We ran r2SCAN+rVV10 on BaRhAuSb₂ (P4/nmm, no. 129) and found that its interband part of Im ε(ω) at a photon energy of 3 eV is 7.9 and its interband part of Im ε(ω) at a photon energy of 5 eV is 8.5.
When Mg₃Zn₃Al₈ (Immm, no. 71) is calculated with r2SCAN, the interband part of Im ε(ω) at a photon energy of 0.5 eV is 111, the interband part of Im ε(ω) at a photon energy of 0.75 eV is 95, the interband part of Im ε(ω) at a photon energy of 1 eV is 70, the interband part of Im ε(ω) at a photon energy of 1.25 eV is 55, the interband part of Im ε(ω) at a photon energy of 1.5 eV is 54 and the interband part of Im ε(ω) at a photon energy of 2 eV is 41.
We ran r2SCAN on Ag₇Ga₅ (C2/m, no. 12) and found that its interband part of Im ε(ω) at a photon energy of 3 eV is 9.1 and its interband part of Im ε(ω) at a photon energy of 5 eV is 3.5.
We ran r2SCAN on Y₂PtSi₃ (Fmmm, no. 69) and found that its interband part of Im ε(ω) at a photon energy of 0.5 eV is 21, its interband part of Im ε(ω) at a photon energy of 0.75 eV is 17, its interband part of Im ε(ω) at a photon energy of 1 eV is 16, its interband part of Im ε(ω) at a photon energy of 1.25 eV is 13, its interband part of Im ε(ω) at a photon energy of 1.5 eV is 12 and its interband part of Im ε(ω) at a photon energy of 2 eV is 20.
When ScNbC (Pmmn) is calculated with r2SCAN, the interband part of Im ε(ω) at a photon energy of 3 eV is 9.9 and the interband part of Im ε(ω) at a photon energy of 5 eV is 10.
When Zr₃Hg (Pm3̄n, no. 223) is calculated with r2SCAN, the interband part of Im ε(ω) at a photon energy of 3 eV is 10 and the interband part of Im ε(ω) at a photon energy of 5 eV is 7.3.
When BaLaMg2 (Pmm2) is calculated with r2SCAN, the interband part of Im ε(ω) at a photon energy of 3 eV is 7.9 and the interband part of Im ε(ω) at a photon energy of 5 eV is 3.3.
When MgRh₆B₅ (C2/m, no. 12) is calculated with r2SCAN, the interband part of Im ε(ω) at a photon energy of 3 eV is 13 and the interband part of Im ε(ω) at a photon energy of 5 eV is 11.
We ran r2SCAN on La₈Ag₂Zn (C2/m, no. 12) and found that its interband part of Im ε(ω) at a photon energy of 0.5 eV is 92, its interband part of Im ε(ω) at a photon energy of 0.75 eV is 62, its interband part of Im ε(ω) at a photon energy of 1 eV is 48, its interband part of Im ε(ω) at a photon energy of 1.25 eV is 40, its interband part of Im ε(ω) at a photon energy of 1.5 eV is 32 and its interband part of Im ε(ω) at a photon energy of 2 eV is 21.
When Sc₂MgIn₅ (Pbam, no. 55) is calculated with r2SCAN, the interband part of Im ε(ω) at a photon energy of 3 eV is 14 and the interband part of Im ε(ω) at a photon energy of 5 eV is 7.1.
We ran r2SCAN on LaAg₈Al₄ (I4/mmm, no. 139) and found that its interband part of Im ε(ω) at a photon energy of 0.5 eV is 70, its interband part of Im ε(ω) at a photon energy of 0.75 eV is 46, its interband part of Im ε(ω) at a photon energy of 1 eV is 35, its interband part of Im ε(ω) at a photon energy of 1.25 eV is 37, its interband part of Im ε(ω) at a photon energy of 1.5 eV is 28 and its interband part of Im ε(ω) at a photon energy of 2 eV is 16.
When V₃ZnN (Cmcm, no. 63) is calculated with r2SCAN, the interband part of Im ε(ω) at a photon energy of 3 eV is 18 and the interband part of Im ε(ω) at a photon energy of 5 eV is 7.7.
When Pd3Zn2 (P4/mmm) is calculated with r2SCAN, the interband part of Im ε(ω) at a photon energy of 3 eV is 10 and the interband part of Im ε(ω) at a photon energy of 5 eV is 5.8.
When BaMgAg₂Zn (Imm2, no. 44) is calculated with r2SCAN, the interband part of Im ε(ω) at a photon energy of 0.5 eV is 99, the interband part of Im ε(ω) at a photon energy of 0.75 eV is 61, the interband part of Im ε(ω) at a photon energy of 1 eV is 44, the interband part of Im ε(ω) at a photon energy of 1.25 eV is 29, the interband part of Im ε(ω) at a photon energy of 1.5 eV is 15 and the interband part of Im ε(ω) at a photon energy of 2 eV is 9.5.
We ran r2SCAN on Pd₁₅Ga₄Bi (P4/mmm, no. 123) and found that its interband part of Im ε(ω) at a photon energy of 3 eV is 13 and its interband part of Im ε(ω) at a photon energy of 5 eV is 5.4.
When TaBe2 (Fd-3m) is calculated with r2SCAN, the interband part of Im ε(ω) at a photon energy of 0.5 eV is 50, the interband part of Im ε(ω) at a photon energy of 0.75 eV is 52, the interband part of Im ε(ω) at a photon energy of 1 eV is 116, the interband part of Im ε(ω) at a photon energy of 1.25 eV is 26, the interband part of Im ε(ω) at a photon energy of 1.5 eV is 34 and the interband part of Im ε(ω) at a photon energy of 2 eV is 15.
When ZrIrAl (Pnma, no. 62) is calculated with r2SCAN, the interband part of Im ε(ω) at a photon energy of 0.5 eV is 40, the interband part of Im ε(ω) at a photon energy of 0.75 eV is 53, the interband part of Im ε(ω) at a photon energy of 1 eV is 45, the interband part of Im ε(ω) at a photon energy of 1.25 eV is 31, the interband part of Im ε(ω) at a photon energy of 1.5 eV is 25 and the interband part of Im ε(ω) at a photon energy of 2 eV is 18.
When Ti₂PdAu (P4/mmm, no. 123) is calculated with r2SCAN, the interband part of Im ε(ω) at a photon energy of 0.5 eV is 64, the interband part of Im ε(ω) at a photon energy of 0.75 eV is 34, the interband part of Im ε(ω) at a photon energy of 1 eV is 32, the interband part of Im ε(ω) at a photon energy of 1.25 eV is 26, the interband part of Im ε(ω) at a photon energy of 1.5 eV is 20 and the interband part of Im ε(ω) at a photon energy of 2 eV is 14.
We ran r2SCAN+rVV10 on PtTe₂ (platinum ditelluride) (Pnma, no. 62) and found that its interband part of Im ε(ω) at a photon energy of 0.5 eV is 64, its interband part of Im ε(ω) at a photon energy of 0.75 eV is 47, its interband part of Im ε(ω) at a photon energy of 1 eV is 33, its interband part of Im ε(ω) at a photon energy of 1.25 eV is 29, its interband part of Im ε(ω) at a photon energy of 1.5 eV is 32 and its interband part of Im ε(ω) at a photon energy of 2 eV is 26.
When La₄SiAs₂ (I4̄2d, no. 122) is calculated with r2SCAN+rVV10, the interband part of Im ε(ω) at a photon energy of 3 eV is 13 and the interband part of Im ε(ω) at a photon energy of 5 eV is 7.9.
When SrReO₂N (Pmma, no. 51) is calculated with r2SCAN, the interband part of Im ε(ω) at a photon energy of 0.5 eV is 1.8, the interband part of Im ε(ω) at a photon energy of 0.75 eV is 0.56, the interband part of Im ε(ω) at a photon energy of 1 eV is 0.80, the interband part of Im ε(ω) at a photon energy of 1.25 eV is 4.3, the interband part of Im ε(ω) at a photon energy of 1.5 eV is 9.8 and the interband part of Im ε(ω) at a photon energy of 2 eV is 11.
We ran r2SCAN on LaFe₂Ga₂B (P4/mmm, no. 123) and found that its interband part of Im ε(ω) at a photon energy of 0.5 eV is 69, its interband part of Im ε(ω) at a photon energy of 0.75 eV is 44, its interband part of Im ε(ω) at a photon energy of 1 eV is 28, its interband part of Im ε(ω) at a photon energy of 1.25 eV is 19, its interband part of Im ε(ω) at a photon energy of 1.5 eV is 20 and its interband part of Im ε(ω) at a photon energy of 2 eV is 18.
When Zr₂PI₂ (P3̄m1, no. 164) is calculated with r2SCAN+rVV10, the interband part of Im ε(ω) at a photon energy of 0.5 eV is 5.1, the interband part of Im ε(ω) at a photon energy of 0.75 eV is 8.0, the interband part of Im ε(ω) at a photon energy of 1 eV is 6.7, the interband part of Im ε(ω) at a photon energy of 1.25 eV is 5.2, the interband part of Im ε(ω) at a photon energy of 1.5 eV is 4.7 and the interband part of Im ε(ω) at a photon energy of 2 eV is 4.2.
When LaPdAg₄ (F4̄3m, no. 216) is calculated with r2SCAN, the interband part of Im ε(ω) at a photon energy of 0.5 eV is 79, the interband part of Im ε(ω) at a photon energy of 0.75 eV is 47, the interband part of Im ε(ω) at a photon energy of 1 eV is 38, the interband part of Im ε(ω) at a photon energy of 1.25 eV is 20, the interband part of Im ε(ω) at a photon energy of 1.5 eV is 17 and the interband part of Im ε(ω) at a photon energy of 2 eV is 11.